Computed values

When Ga8CoDy2 in P4/mmm, #123 is calculated with r²SCAN, the hyperbolic window width is 0.00 eV and the average interband contribution to Im(ε) in the 800–2500 nm range is 37.
When Np2CeLi3Se6 in C2/m, #12 is calculated with r²SCAN, the atomic volume is 25.0 Å³ per atom.
When SnCr in P213, #198 is calculated with PBEsol+DMFT (remark: not the ground state), the largest screened d-shell local moment in the paramagnetic phase is 2.522 μ_B and the largest instantaneous d-electron local moment is 3.097 μ_B.
We ran r²SCAN on PdSc2Si in Amm2, #38 and found that its ε2^inter(0.5 eV) is 23, its ε2^inter(0.75 eV) is 32, its ε2^inter(1 eV) is 40, its ε2^inter(1.25 eV) is 29, its ε2^inter(1.5 eV) is 21 and its ε2^inter(2 eV) is 17.